DFT results

Na2CrPuS4 (P2/m, monoclinic) by r2SCAN → unit cell volume 166.4 Å³, number of atoms in the cell 8